Calculated properties

crystal, symmetry, theory, average distance from the I site to its 6 nearest neighbors [Å]
monoclinic KNaTl2I4, P2/m, r2SCAN, 3.470